First-principles data

At the r2SCAN level, the (110) surface of Mn$_3$Si [I-4, no. 82] shows a surface formation energy of 1.4 J/m².
According to r²SCAN with HSE06 band edges, the $\mathrm{v_{O}}$ defect in Bi$_2$(SeO$_3$)$_3$ [P2$_1$/c, no. 14] (at (0.06, 0.05, 0.43) on a 4e lattice site) (remark: further charges may be stable) has a charge-state transition level (2+/+) referenced to the VBM of 1.34 eV, a charge-state transition level (2+/+) under the CBM of 3.44 eV, a charge-state transition level (+/0) referenced to the VBM of 2.18 eV and a charge-state transition level (+/0) under the CBM of 2.60 eV.
At the r2SCAN level, SrCoIn4 [Pmma] shows an elastic stiffness constant C$_{11}$ of 101 GPa, an elastic stiffness constant C$_{12}$ of 37.9 GPa, an elastic stiffness constant C$_{13}$ of 25.9 GPa, an elastic stiffness constant C$_{22}$ of 84.5 GPa, an elastic stiffness constant C$_{23}$ of 35.4 GPa and an elastic stiffness constant C$_{33}$ of 80.6 GPa.
According to r²SCAN with HSE06 band edges, the $\mathrm{v_{Ag}}$ defect in AgCu$_2$PSe$_4$ [I-42m, no. 121] (in the growth limit that most favours this defect) has an E$_{form}$ (E$_F$ at midgap) of -0.26 eV.
According to r²SCAN with HSE06 band edges, a rhenium monosilicide contact to silicon (001), with Sb segregated at the interface (remark: this method failed its lab check) has a Schottky barrier height for electrons of 0.47 eV and a Schottky barrier height for holes of 0.65 eV.
According to r²SCAN+U, PaVO5 [C2/c] has a κ$_L$ along a at 300 K (BTE, r2SCAN+U) of 3.21 W/mK, a lattice contribution to the thermal conductivity along b at 300 K (Peierls–Boltzmann equation, r2SCAN with a Hubbard U correction) of 0.88 W/mK, a r²SCAN+U Boltzmann transport lattice thermal conductivity κ$_{lat}$ along [001] at 300 K of 2.78 W/mK, a largest principal value of the r2SCAN+U BTE lattice thermal conductivity tensor at 300 K of 3.21 W/mK, a r2SCAN+U BTE phonon MFP at 50% thermal conductivity accumulation at 300 K of 10.6 nm and an average κ$_L$ at 300 K without isotope scattering (r2SCAN+U, phonon BTE) of 2.26 W/mK.
According to r²SCAN + spin-orbit coupling, margarosanite (Ca$_2$PbSi$_3$O$_9$) has a spin splitting of the valence band of 0.00 meV, a valence-band spin-splitting strength α$_v$ of 0.00 eV Å, a CB spin splitting of 0.00 meV and a spin-splitting coefficient α for conduction electrons of 0.00 eV Å.
At the HSE06 level, AgGaTeS [Cc, no. 9] shows a theoretical minimum vertical gap between the valence and conduction bands of 1.63 eV, a theoretical band gap in the presence of spin-orbit coupling of 1.56 eV and a theoretical E$_g$^dir (with SOC) of 1.56 eV.
According to r2SCAN, MgIr$_2$Ga$_3$ [Cmmm, no. 65] has a wavelength at the reflectance minimum of 440 nm and a reflectivity at the dip of 25 %.
At the HSE06 level, PbSnSe2 [Cm] shows a theoretical VBM–CBM gap of 0.9 eV.
At the r²SCAN+rVV10 level, CuTe$_2$Br [P2$_1$/c, no. 14] shows an absolute value of eQV_zz/h at the bromine nucleus of 85.3 MHz and a highest NQR transition frequency for Br of 49.2 MHz.
According to r2SCAN, Sr$_2$Pt$_4$ZnGa$_3$ [P-4m2, no. 115] (remark: elastically unstable) has an elastic stiffness constant C$_{11}$ of 136 GPa, an elastic stiffness constant C$_{12}$ of 58.9 GPa, an elastic stiffness constant C$_{13}$ of 107 GPa, an elastic stiffness constant C$_{33}$ of 132 GPa, an elastic stiffness constant C$_{44}$ of 36.4 GPa and an elastic stiffness constant C$_{66}$ of -14.1 GPa.